LDA run on LaW2Si2C (P4/mmm, No. 123), Bi_Si, 1 in 8 (remark: doubtful: it includes the strain energy of another functional's geometry) finished: substitution energy E_sub = 2.32 eV
LDA run on Au2SnBi2 (P-1, No. 2), Cd_Au (7-fold site), 1 in 12 (remark: doubtful: it includes the strain energy of another functional's geometry) finished: substitution energy E_sub = 0.22 eV
HSE06 run on Th5Pb3 (P63/mcm, No. 193), Mg_Pb, 1 in 12 finished: substitution energy E_sub = 1.93 eV
PET-OMAD-S (machine-learned potential) run on YAlN2 (P-4m2, No. 115), Ge_Al, 1 in 8 finished: substitution energy E_sub = 2.10 eV
LDA run on RbAg3Se2 (P-3m1, No. 164), As_Se, 1 in 12 (remark: doubtful: it includes the strain energy of another functional's geometry) finished: substitution energy E_sub = 1.86 eV
PET-OMAD-S (machine-learned potential) run on mitrofanovite Pt3Te4 (R-3m, No. 166), Mo_Pt (next to 3 Pt and 3 Te), 1 in 12 finished: substitution energy E_sub = 1.20 eV
r2SCAN run on lanthanum pyrosilicate (P1, No. 1), N_O (site 11 of 14), 1 in 28 finished: substitution energy E_sub = 5.53 eV
r2SCAN+rVV10 run on ScMnFe4 (F-43m, No. 216), Os_Fe, 1 in 16 finished: substitution energy E_sub = -0.53 eV
r2SCAN+SOC run on B20 nickel monosilicide (P213, No. 198), Ir_Si, 1 in 16 finished: substitution energy E_sub = -1.49 eV
PBEsol run on Y5Ge3 (P63/mcm, No. 193), Mg_Ge, 1 in 12 finished: substitution energy E_sub = 3.10 eV
PBEsol run on LiMnPO5 (P-1), Si substituting for P, 1 in 4 finished: substitution energy E_sub = 0.22 eV